First-principles data

Within r2SCAN+U, monoclinic Ac₃MnGa₂O₉ in C2/m, No. 12 is found to have a calculated bandgap of 0.67 eV.
SrAg2Si2 in I4/mmm (-1% biaxial strain in the (001) plane) was studied in DFT-LDA, where its calculated bandgap equals 0.00 eV.
A random alloy of V2.25Ti0.75O5 in P-1 was studied in HSE06 hybrid DFT (remark: The cell didn't keep the structure that is given, since the atoms of one kind of site moved 0.08 Å together, so its values are those of a distorted form), where its calculated bandgap equals 1.67 eV.
Within DFT (PBEsol), rhombohedral Cs₂Na₂HgSb₂ in R3̄m, No. 166 is found to have a calculated bandgap of 0.79 eV.
Within DFT (PBEsol), BaTiN2 in I-42d (at 5 GPa) is found to have a calculated bandgap of 1.79 eV.
Within r2SCAN+rVV10, kagome Fe₃Sn₂ is found to have a calculated bandgap of 0.00 eV.
tetragonal Rh₂PdZn₃ in P4/mmm, No. 123 (at 8 GPa) was studied in DFT (PBEsol), where its calculated bandgap equals 0.00 eV.
Within r2SCAN meta-GGA, monoclinic Mg₂PdSi₂ in C2/m, No. 12 is found to have a calculated bandgap of 0.00 eV.
monoclinic Na₂Ho₂B₂TeO₁₀ in P2₁/c, No. 14 was studied in HSE06 hybrid DFT (remark: 4f levels left out), where its calculated bandgap equals 5.03 eV.
Y3AlS6 in Cmc21 was studied in HSE06 hybrid DFT, where its calculated bandgap equals 3.22 eV.
Within HISS+SOC, tetragonal HfTaGe(101) surface in P4/nmm, No. 129 (10.2 Å film) is found to have a calculated bandgap of 0.00 eV.
Within r2SCAN meta-GGA, the (100) surface of MgScGa in Pnma (13.0 Å film) is found to have a calculated bandgap of 0.00 eV.